Task: estimate the r²SCAN result for PtTh<sub>2</sub>P<sub>2</sub> [P6<sub>3</sub>/mmc].
Answer: unscreened Drude ħω_p 2.22 eV, lowest of the three principal unscreened plasma energies 1.95 eV, lowest plasmon energy ħω_pl 16.25 eV, α<sub>s</sub> (opaque sample) 52 %, luminous transmittance T<sub>lum</sub> for a 10 nm thin film 41 % and width of the hyperbolic region 0.00 eV

Q: What does GGA-PBEsol give for Si on the O site (Si<sub>O</sub>) (6-fold site) in T′-CuLa<sub>2</sub>O<sub>4</sub> (site fraction 1/20) (remark: doubtful: the cell's symmetry or starting geometry may have kept it from a lower structure)?
A: The average DOS within approximately ±0.4 eV of the Fermi level is 0.164 states/eV per atom.

Q: What does r²SCAN give for Rh<sub>2</sub>Ba<sub>2</sub>Si [C2/c]?
A: The resistivity–mean free path product along the worst axis is 43.6 ×10⁻¹⁶ Ω m².

Q: What does rVV10 give for Te2O3F2 [P-1] (+2% biaxial strain in the (001) plane)?
A: The minimum optical phonon frequency ω<sub>min</sub> at the Γ point (imaginary modes negative) is 67.56 cm-1.

Task: estimate the rigid-ion Morse (force field) result for Mg<sub>3</sub>Sr<sub>2</sub>O<sub>5</sub> [Immm] (ε_[001] = -0.8%, uniaxial).
Answer: minimum optical phonon frequency ω<sub>min</sub> at the Γ point (imaginary modes negative) 57.08 cm-1

Q: What does DD-RSH-CAM give for a vacancy on the Ag sublattice (V<sub>Ag</sub>) in CdCuAgSiTe<sub>4</sub> [I-4]?
A: The charge-state transition level (0/-1) referenced to the VBM is 0.04 eV and the charge-state transition level (0/-1) under the CBM is 1.35 eV.

Q: What does r²SCAN with HSE06 band edges give for N on the O site (N<sub>O</sub>) in Ga<sub>2</sub>GeO<sub>5</sub> [Cmcm] (direct coordinates 0 0.26 0.25, Wyckoff symbol 4c) (remark: further charges may be stable)?
A: The zero-phonon transition energy for electron capture by the q = 0 defect is 2.92 eV, the lattice relaxation energy for electron capture by the 0 charge state is 1.26 eV, the mean energy of the phonons coupled to electron capture by a center of charge 0 is 65 meV, the S (Huang–Rhys, lower bound) for e⁻ capture at q = 0 is 19.3 and the emission peak energy for radiative electron capture in charge state 0 is 1.66 eV.

Q: What does r²SCAN give for SnGaPd<sub>4</sub>Mn<sub>2</sub> [R-3m] (remark: metallic, and in good metals electrons carry most of the heat)?
A: The Pugh's ductility index (B/G) is 3.59, the longitudinal sound velocity is 4.52 km s⁻¹, the transverse elastic wave velocity v<sub>t</sub> is 2.04 km s⁻¹, the average elastic wave velocity v<sub>m</sub> is 2.30 km s⁻¹, the Debye temperature T<sub>D</sub> is 274 K and the κ<sub>min</sub> is 0.77 W/(m K).